Computed values

Task: estimate the HSE result for the Rh2O3(II)-type indium(III) oxide(0 1 0) surface (O-terminated, with 2 O beneath, from the bulk band edges).
Answer: surface electron affinity χ 5.80 eV
Experimentally, In2O3 (Ia-3) has a surface electron affinity of 4.5 eV.

Q: What does r²SCAN give for the (10-14) surface of Sr2RhRuO6 [R-3] (ending in half a plane of O over half a plane of O and Sr2RhRuO2, from the bulk band edges)?
A: The surface electron affinity χ is 5.07 eV.

Task: estimate the GGA-PBEsol result for a (10-10)-oriented slab of Li3LaAs2 (t ≈ 11 Å, outermost Li atoms replaced with Ag).
Answer: electron affinity χ 4.63 eV

Task: estimate the r2SCAN+U result for the SrCoF5(1 1 0) surface [C2/c] (F-terminated, with F and Sr beneath, from the bulk band edges).
Answer: surface electron affinity χ 5.91 eV